Simulation summary

We ran r2SCAN shifted to the HSE06 gap on CuCl in Fm-3m and found that its long-wavelength limit of the optical refractive index n∞ is 2.20, its electronic dielectric constant is 4.84, its RI at 589 nm is 2.26, its optical absorption edge at 1 μm⁻¹ (direct transitions only) is 4.35 eV, its theoretical absorption threshold measured from the band-gap energy is 2.03 eV and its optical absorption edge at 10 μm⁻¹ (direct transitions only) is 4.81 eV. In experiments on CuCl (F-43m), the electronic permittivity is 3.7. In experiments on CuCl (zincblende, F-43m), the refractive index is 2 (single crystal, n0).
When LiHgPO4 in P-421m is calculated with r2SCAN shifted to the HSE06 gap, the long-wavelength limit of the optical refractive index n∞ is 1.78, the electronic dielectric constant is 3.18, the RI at 589 nm is 1.81, the birefringence in the long-wavelength limit is 0.078, the 589 nm birefringence is 0.089 and the Abbe number (νd) is 39.
We ran r2SCAN shifted to the HSE06 gap on YAcO2S in P4mm and found that its long-wavelength limit of the optical refractive index n∞ is 2.05, its electronic dielectric constant is 4.18, its RI at 589 nm is 2.10, its birefringence in the long-wavelength limit is 0.009, its 589 nm birefringence is 0.009 and its Abbe number (νd) is 27.
We ran r2SCAN+rVV10 shifted to the HSE06 gap on Ga₂RbCsCl₈ in #148 and found that its long-wavelength limit of the optical refractive index n∞ is 1.64, its electronic dielectric constant is 2.68, its RI at 589 nm is 1.66, its birefringence in the long-wavelength limit is 0.000, its 589 nm birefringence is 0.000 and its Abbe number (νd) is 47.
We ran r2SCAN+rVV10 shifted to the HSE06 gap on Sr₄N₂Te in #63 and found that its long-wavelength limit of the optical refractive index n∞ is 2.53, its electronic dielectric constant is 6.40, its RI at 589 nm is 2.83, its birefringence in the long-wavelength limit is 0.167, its 589 nm birefringence is 0.464 and its optical absorption edge at 1 μm⁻¹ (direct transitions only) is 1.52 eV.
We ran r2SCAN shifted to the HSE06 gap + SOC on YPoI in #59 and found that its long-wavelength limit of the optical refractive index n∞ is 2.65, its electronic dielectric constant is 7.04, its RI at 589 nm is 3.49, its birefringence in the long-wavelength limit is 0.394, its 589 nm birefringence is 1.179 and its optical absorption edge at 1 μm⁻¹ (direct transitions only) is 1.89 eV.
We ran r2SCAN shifted to the HSE06 gap on OsKRbF₆ in #149 and found that its long-wavelength limit of the optical refractive index n∞ is 1.44, its electronic dielectric constant is 2.07, its RI at 589 nm is 1.45, its birefringence in the long-wavelength limit is 0.015, its 589 nm birefringence is 0.016 and its optical absorption edge at 1 μm⁻¹ (direct transitions only) is 6.75 eV.
We ran r2SCAN shifted to the HSE06 gap on CuTmCaSe₃ in #63 and found that its long-wavelength limit of the optical refractive index n∞ is 2.61, its electronic dielectric constant is 6.81, its RI at 589 nm is 2.83, its birefringence in the long-wavelength limit is 0.051, its 589 nm birefringence is 0.065 and its optical absorption edge at 1 μm⁻¹ (direct transitions only) is 2.61 eV.